With r2SCAN+DMFT at 600 K with a fixed double counting, we obtain for Y$_2$OsGa$_3$ in Cm, monoclinic (double counting: fixed, bands: r2scan, kelvin: 600) a magnetic-ion share of the DMFT DOS at the gap edge where that share is smaller (0 if gapless or if a wide band sets the gap) of 0.00 % and an electronic heat capacity coefficient by DMFT of 8.52 mJ/(mol K²).
Calculations on TiNb$_2$C$_3$ in C2/m, monoclinic with r2SCAN+DMFT at 600 K with a fixed double counting yield a magnetic-ion share of the DMFT DOS at the gap edge where that share is smaller (0 if gapless or if a wide band sets the gap) of 0.00 % and an electronic heat capacity coefficient by DMFT of 4.8 mJ/(mol K²).
With PBEsol+DMFT at 600 K with a fixed double counting, we obtain for Ba$_2$NiZn in Amm2, orthorhombic (double counting: fixed, bands: pbesol, kelvin: 600) a magnetic-ion share of the DMFT DOS at the gap edge where that share is smaller (0 if gapless or if a wide band sets the gap) of 0.00 % and an electronic heat capacity coefficient by DMFT of 7.00 mJ/(mol K²).
Calculations on antiperovskite Ti$_3$TlC with r2SCAN+DMFT at 600 K with a fixed double counting yield a magnetic-ion share of the DMFT DOS at the gap edge where that share is smaller (0 if gapless or if a wide band sets the gap) of 0.00 % and an electronic heat capacity coefficient by DMFT of 14.25 mJ/(mol K²).
With r2SCAN+DMFT at 600 K with a fixed double counting, we obtain for Ti$_3$V$_2$Mn$_3$ in Immm, orthorhombic a magnetic-ion share of the DMFT DOS at the gap edge where that share is smaller (0 if gapless or if a wide band sets the gap) of 0.00 % and an electronic heat capacity coefficient by DMFT of 22.32 mJ/(mol K²).
Calculations on V$_3$CrFe$_2$ in P$\bar{3}$m1, trigonal (double counting: fixed, bands: pbesol, kelvin: 600) with PBEsol+DMFT at 600 K with a fixed double counting yield a magnetic-ion share of the DMFT DOS at the gap edge where that share is smaller (0 if gapless or if a wide band sets the gap) of 0.00 % and an electronic heat capacity coefficient by DMFT of 37.2 mJ/(mol K²).
With r2SCAN+DMFT at 600 K with a fixed double counting, we obtain for VCr$_2$C in Cmcm, orthorhombic a magnetic-ion share of the DMFT DOS at the gap edge where that share is smaller (0 if gapless or if a wide band sets the gap) of 0.00 % and an electronic heat capacity coefficient by DMFT of 8.4 mJ/(mol K²).
Calculations on Ti3NbIn2N2 in P3m1 with PBEsol+DMFT at 600 K with a fixed double counting yield a magnetic-ion share of the DMFT DOS at the gap edge where that share is smaller (0 if gapless or if a wide band sets the gap) of 0.00 % and an electronic heat capacity coefficient by DMFT of 15.60 mJ/(mol K²).
With r2SCAN+DMFT at 600 K with a fixed double counting, we obtain for Ti$_2$CdC MAX phase a magnetic-ion share of the DMFT DOS at the gap edge where that share is smaller (0 if gapless or if a wide band sets the gap) of 0.00 % and an electronic heat capacity coefficient by DMFT of 4.56 mJ/(mol K²).
With r2SCAN+DMFT at 600 K with a fixed double counting, we obtain for ScFeAl in Imma, orthorhombic (double counting: fixed, bands: r2scan, kelvin: 600) a magnetic-ion share of the DMFT DOS at the gap edge where that share is smaller (0 if gapless or if a wide band sets the gap) of 0.00 % and an electronic heat capacity coefficient by DMFT of 16.8 mJ/(mol K²).
With r2SCAN+DMFT at 600 K with a fixed double counting, we obtain for Ni$_5$Al$_3$ in Cmmm, orthorhombic a magnetic-ion share of the DMFT DOS at the gap edge where that share is smaller (0 if gapless or if a wide band sets the gap) of 0.00 % and an electronic heat capacity coefficient by DMFT of 10.08 mJ/(mol K²).
With r2SCAN+DMFT at 600 K with a fixed double counting, we obtain for FeAs$_3$ in Im$\bar{3}$, cubic (double counting: fixed, bands: r2scan, kelvin: 600) a magnetic-ion share of the DMFT DOS at the gap edge where that share is smaller (0 if gapless or if a wide band sets the gap) of 0.00 % and an electronic heat capacity coefficient by DMFT of 22.8 mJ/(mol K²).
Calculations on ScNiSn in Pnma, orthorhombic with r2SCAN+DMFT at 600 K with a fixed double counting yield a magnetic-ion share of the DMFT DOS at the gap edge where that share is smaller (0 if gapless or if a wide band sets the gap) of 0.00 % and an electronic heat capacity coefficient by DMFT of 3.48 mJ/(mol K²).
Calculations on Cr3CoNiSiC in F-43m (double counting: fixed, bands: r2scan, kelvin: 600) with r2SCAN+DMFT at 600 K with a fixed double counting yield a magnetic-ion share of the DMFT DOS at the gap edge where that share is smaller (0 if gapless or if a wide band sets the gap) of 0.00 % and an electronic heat capacity coefficient by DMFT of 43.4 mJ/(mol K²).
With PBEsol+DMFT at 600 K with a fixed double counting, we obtain for TiVSb in P-3m1 (double counting: fixed, bands: pbesol, kelvin: 600) a magnetic-ion share of the DMFT DOS at the gap edge where that share is smaller (0 if gapless or if a wide band sets the gap) of 0.00 % and an electronic heat capacity coefficient by DMFT of 35.1 mJ/(mol K²).
Calculations on ZrNi2Al5 in I4/mmm with PBEsol+DMFT at 600 K with a fixed double counting yield a magnetic-ion share of the DMFT DOS at the gap edge where that share is smaller (0 if gapless or if a wide band sets the gap) of 0.00 % and an electronic heat capacity coefficient by DMFT of 6.16 mJ/(mol K²).
With r2SCAN+DMFT at 600 K with a fixed double counting, we obtain for CoSi in Pnma, orthorhombic a magnetic-ion share of the DMFT DOS at the gap edge where that share is smaller (0 if gapless or if a wide band sets the gap) of 0.00 % and an electronic heat capacity coefficient by DMFT of 3.6 mJ/(mol K²). In experiments on CoSi (B20, P213), the Sommerfeld coefficient is 1.1 mJ/(mol K²).
Calculations on Zr$_6$NiBi$_2$ in P$\bar{6}$2m, hexagonal with r2SCAN+DMFT at 600 K with a fixed double counting yield a magnetic-ion share of the DMFT DOS at the gap edge where that share is smaller (0 if gapless or if a wide band sets the gap) of 0.00 % and an electronic heat capacity coefficient by DMFT of 16.38 mJ/(mol K²).
Calculations on TiGeSi in Fdd2, orthorhombic (double counting: fixed, bands: pbesol, kelvin: 600) with PBEsol+DMFT at 600 K with a fixed double counting yield a magnetic-ion share of the DMFT DOS at the gap edge where that share is smaller (0 if gapless or if a wide band sets the gap) of 0.00 % and an electronic heat capacity coefficient by DMFT of 3.09 mJ/(mol K²).
With PBEsol+DMFT at 600 K with a fixed double counting, we obtain for Co$_2$B in I4/mcm, tetragonal a magnetic-ion share of the DMFT DOS at the gap edge where that share is smaller (0 if gapless or if a wide band sets the gap) of 0.00 % and an electronic heat capacity coefficient by DMFT of 33.0 mJ/(mol K²). Measurements on it find a Sommerfeld coefficient of 13.401 mJ/(mol K²).
Calculations on La$_{12}$Co$_6$Ag in Im$\bar{3}$, cubic with r2SCAN+DMFT at 600 K with a fixed double counting yield a magnetic-ion share of the DMFT DOS at the gap edge where that share is smaller (0 if gapless or if a wide band sets the gap) of 0.00 % and an electronic heat capacity coefficient by DMFT of 53.8 mJ/(mol K²).
With PBEsol+DMFT at 600 K with a fixed double counting, we obtain for La$_{12}$Ni$_6$Ru in Im$\bar{3}$, cubic (double counting: fixed, bands: pbesol, kelvin: 600) a magnetic-ion share of the DMFT DOS at the gap edge where that share is smaller (0 if gapless or if a wide band sets the gap) of 0.00 % and an electronic heat capacity coefficient by DMFT of 34 mJ/(mol K²).
With r2SCAN+DMFT at 600 K with a fixed double counting, we obtain for Sc$_8$Ti$_{10}$N$_{21}$ in C2/m, monoclinic (double counting: fixed, bands: r2scan, kelvin: 600) a magnetic-ion share of the DMFT DOS at the gap edge where that share is smaller (0 if gapless or if a wide band sets the gap) of 0.00 % and an electronic heat capacity coefficient by DMFT of 12 mJ/(mol K²).
Calculations on Er$_6$MnTe$_2$ in P$\bar{6}$2m, hexagonal with r2SCAN+DMFT at 600 K with a fixed double counting (remark: 4f levels left out) yield a magnetic-ion share of the DMFT DOS at the gap edge where that share is smaller (0 if gapless or if a wide band sets the gap) of 0.00 % and an electronic heat capacity coefficient by DMFT of 24.84 mJ/(mol K²).
With r2SCAN+DMFT at 600 K with a fixed double counting, we obtain for Ti$_6$Ga$_2$P in P$\bar{6}$2m, hexagonal a magnetic-ion share of the DMFT DOS at the gap edge where that share is smaller (0 if gapless or if a wide band sets the gap) of 0.00 % and an electronic heat capacity coefficient by DMFT of 17.19 mJ/(mol K²).
Calculations on La12Ni6Pb in Im-3 with PBEsol+DMFT at 600 K with a fixed double counting yield a magnetic-ion share of the DMFT DOS at the gap edge where that share is smaller (0 if gapless or if a wide band sets the gap) of 0.00 % and an electronic heat capacity coefficient by DMFT of 63.1 mJ/(mol K²).
Calculations on Ti$_{10}$Si$_3$As$_3$ in P$\bar{6}$2m, hexagonal with r2SCAN+DMFT at 600 K with a fixed double counting yield a magnetic-ion share of the DMFT DOS at the gap edge where that share is smaller (0 if gapless or if a wide band sets the gap) of 0.00 % and an electronic heat capacity coefficient by DMFT of 27.4 mJ/(mol K²).
Calculations on NiZn3 in Pm-3m with PBEsol+DMFT at 600 K with a fixed double counting yield a magnetic-ion share of the DMFT DOS at the gap edge where that share is smaller (0 if gapless or if a wide band sets the gap) of 0.00 % and an electronic heat capacity coefficient by DMFT of 3.6 mJ/(mol K²).
Calculations on MnCoAl$_5$ in Cmcm, orthorhombic (double counting: fixed, bands: pbesol, kelvin: 600) with PBEsol+DMFT at 600 K with a fixed double counting yield a magnetic-ion share of the DMFT DOS at the gap edge where that share is smaller (0 if gapless or if a wide band sets the gap) of 0.00 % and an electronic heat capacity coefficient by DMFT of 12.74 mJ/(mol K²).
Calculations on Y$_3$Co$_3$Ga$_8$ in Immm, orthorhombic with PBEsol+DMFT at 600 K with a fixed double counting yield a magnetic-ion share of the DMFT DOS at the gap edge where that share is smaller (0 if gapless or if a wide band sets the gap) of 0.00 % and an electronic heat capacity coefficient by DMFT of 38.1 mJ/(mol K²).
With r2SCAN+DMFT at 600 K with a fixed double counting, we obtain for Ti$_2$Co$_3$RhIn$_2$ in P4/nmm, tetragonal (double counting: fixed, bands: r2scan, kelvin: 600) a magnetic-ion share of the DMFT DOS at the gap edge where that share is smaller (0 if gapless or if a wide band sets the gap) of 0.00 % and an electronic heat capacity coefficient by DMFT of 38.4 mJ/(mol K²).
With PBEsol+DMFT at 600 K with a fixed double counting, we obtain for Hf5TiC5 in C2/m a magnetic-ion share of the DMFT DOS at the gap edge where that share is smaller (0 if gapless or if a wide band sets the gap) of 0.00 % and an electronic heat capacity coefficient by DMFT of 8 mJ/(mol K²).